First-principles data

compound, space group, system, functional, remark, result
Cu3Mn, R-3m, -, PET-OMat-S (machine-learned potential), not the ground state, elastic constant C11 272.6 GPa; elastic constant C12 137.6 GPa; elastic constant C13 141.1 GPa; elastic constant C33 322.4 GPa; elastic constant C44 30.95 GPa
CsSnGaF6, P1, -1.2% uniaxial strain parallel to [001], r2SCAN, doubtful, lowest optical phonon at the zone centre (negative if imaginary) 26.96 cm⁻¹
PrPtSi, I4_1md, -, r2SCAN, -, bulk modulus 121 GPa
Ca4Ru2O9, P2_1/c, -, r2SCAN, -, bulk over shear modulus 2.03; longitudinal sound speed 7.21 km/s; transverse sound speed 3.94 km/s; mean sound speed 4.39 km/s; Debye temperature 567 K; minimum lattice thermal conductivity 1.6 W/(m K)
Sc2HfO5, Cmc21, -, r2SCAN, -, volume 13 Å³ per atom
MgIr3, Imm2, -, r2SCAN, -, absorption of a small sphere in water (400 to 700 nm) 9.8 μm²/μm³; absorption of a small sphere in water (700 to 1350 nm) 3.1 μm²/μm³
BaHf(PO4)2, P-3, -, r2SCAN, -, electron mass (in the ab plane) 1.9 m_e; electron mass (along c) 2.1 m_e
Ti2IrPt, P4/mmm, -, r2SCAN, -, "sizes of spin moments (with spin-orbit coupling, Ti) 0.36 μB"
AgZnSn, F-43m, -, PET-OMAD-S (machine-learned potential), -, lowest optical phonon at the zone centre (negative if imaginary) 107.3 cm⁻¹
BaHgF4, P4/mmm, -, r2SCAN, -, volume 17 Å³ per atom
Au2Al2S3Se, C2, keeping the Ag2Al2S3Se lattice, HSE06, -, calculated smallest direct gap 3.123 eV
wadsleyite-type Zn2SiO4, -, at 300 kelvin, r2SCAN, -, cubic forces at classical thermal displacements percent of harmonic 14; four phonon percent of heat carrying phonons scattering 10; tunnelling percent of conductivity 16